Computed values

When titanium vanadium oxide (Ti2V2O9) in C2/c is calculated with r2SCAN, the G is 83 GPa and the Young's modulus is 211 GPa.
When the (100) surface of calcium iron titanium oxide (CaFeTi2O6) in P4_2/nmc (top layer 3 O, then O, from the bulk band edges) is calculated with HSE06, the E_vac − E_CBM is 3.99 eV.
When YAu2Zn in R-3m is calculated with r2SCAN, the absorption cross section per unit volume of a small sphere in water from 400 to 700 nm is 31 μm²/μm³ and the absorption cross section per unit volume of a small sphere in water from 700 to 1350 nm is 3.9 μm²/μm³.
When intermetallic Zr6RhIn2 in P-62m is calculated with r2SCAN, the 11 component of the elastic stiffness tensor in Voigt notation is 171 GPa, the 12 component of the elastic stiffness tensor in Voigt notation is 83.6 GPa, the 13 component of the elastic stiffness tensor in Voigt notation is 74.3 GPa, the 33 component of the elastic stiffness tensor in Voigt notation is 166 GPa and the 44 component of the elastic stiffness tensor in Voigt notation is 57.2 GPa.
We ran HSE06 on intermetallic Nb2V3Zn in Amm2 and found that its calculated energy band gap is 0.00 eV.
When AlGaN2(010) [wurtzite (10-10)] with a CuAl(10-1) overlayer is calculated with r2SCAN+rVV10 with HSE06 band edges (remark: this method failed a lab check: a barrier's change between two metals on one substrate), the Schottky barrier Φn is 1.99 eV and the Schottky barrier Φp is 2.40 eV.
We ran r2SCAN on half-Heusler LiInGe and found that its atomic volume is 21.0 Å³ per atom.
When zinc oxide (Zn3O2) in P-4m2 is calculated with r2SCAN, the theoretical density is 6.11 g/cm³, the cohesive energy is 3.27 eV/atom and the DOS(EF) is 0.074 per eV per atom.